At the r2SCAN level, trigonal Fe7InAl4 in P-3m1 shows a unit cell volume (12 atoms) of 158.6 Å³. According to r2SCAN, rhombohedral Sr2BiI in R-3m has a cell volume V (hexagonal axes, Z = 3) of 496.1 Å³.